Simulation summary

Calculations on Ta3N4H in R-3m with r2SCAN+rVV10 yield a unit cell volume (hexagonal axes, Z = 3) of 243.8 Å³.
Calculations on 4H-PbI2 in P63mc with r2SCAN+rVV10 yield a unit cell volume of 254.6 Å³ and a number of formula units Z of 2.
With PBEsol, at 300 K with vibrations, on the crystal relaxed again in that, we obtain for CdTe a unit cell volume of 274.8 Å³ and a number of formula units Z of 4.
Calculations on Ba2CoCrO6 in Fm-3m with r2SCAN+U yield a unit cell volume (40 atoms) of 497.2 Å³.
Calculations on face-centered cubic Sr with r2SCAN+rVV10 yield a unit cell volume (4 atoms) of 224.7 Å³.
Calculations on In4GaSb5 in R-3m, rhombohedral with DFT (r2SCAN) yield a unit cell volume (hexagonal axes, 30 atoms) of 819.0 Å³ and a volume per atom of 27.30 Å³.
With r2SCAN+rVV10, we obtain for Ti2Te3S in C2/m, monoclinic a unit cell volume of 619.2 Å³ and a number of formula units Z of 4.
Calculations on Fe2Co3Ni3 in Fmmm, orthorhombic with DFT-PBEsol yield a unit cell volume of 338.7 Å³ and a number of formula units Z of 4.
Calculations on YAgAl in C2/m, monoclinic with HSE12s yield a unit cell volume of 262.1 Å³ and a number of formula units Z of 4.
Calculations on MgCo7O8 in P3m1, trigonal with SevenNet-0 (machine-learned potential) (remark: not the ground state) yield a unit cell volume (Z = 1) of 195.8 Å³ and a volume per atom of 12.24 Å³.
With DFT-PBEsol, we obtain for Pb2MgS2Se in P-3m1, trigonal a unit cell volume of 142.3 Å³, a number of formula units Z of 1 and a volume per atom of 23.72 Å³.
With r2SCAN+rVV10, we obtain for BaBr4 in P-1, triclinic a unit cell volume (10 atoms) of 328.3 Å³.
Calculations on Mo3Al5 in P4/mmm with DFT-PBE yield a unit cell volume (Z = 1) of 122.8 Å³.
Calculations on NbMo2HfS8 in P-6m2, hexagonal with PBE+D3(BJ) yield a unit cell volume (Z = 1) of 222.8 Å³.
Calculations on La4Al2O in I4/mmm, tetragonal with r2SCAN+rVV10 yield a unit cell volume of 399.4 Å³ and a number of formula units Z of 2.
With DFT-PBEsol, we obtain for Y2CuGe in Amm2, orthorhombic a unit cell volume of 174.3 Å³ and a number of formula units Z of 2.
Calculations on Pt4Ge3Sb2Te3 in P1, triclinic with r2SCAN+rVV10 yield a unit cell volume (Z = 1) of 254.0 Å³.
Calculations on Cd2STe in I41/amd, tetragonal with DFT (r2SCAN) yield a unit cell volume (16 atoms) of 388.3 Å³.
With DFT (r2SCAN), we obtain for double perovskite Sr2MgWO6 in I4/m, tetragonal a unit cell volume of 247.4 Å³ and a number of atoms in the cell of 20.
Calculations on Cu2ZnSiO4 in P-3m1, trigonal with rigid-ion Morse (force field) yield a unit cell volume (8 atoms) of 86.62 Å³.
With DFT-PBEsol, we obtain for Lu4N2S2Se in C2/m, monoclinic a unit cell volume of 355.4 Å³ and a number of atoms in the cell of 18.
Calculations on Bi2Sb3P3 in R3m with r2SCAN+rVV10 yield a unit cell volume (hexagonal axes) of 630.2 Å³ and a number of atoms in the cell of 24.
Calculations on K2H2Se in C2/c, monoclinic with DFT (r2SCAN) yield a unit cell volume (20 atoms) of 456.4 Å³.
With DFT (r2SCAN), we obtain for Sc3Ni6P5 in Pmmn, orthorhombic a unit cell volume (Z = 2) of 367.4 Å³.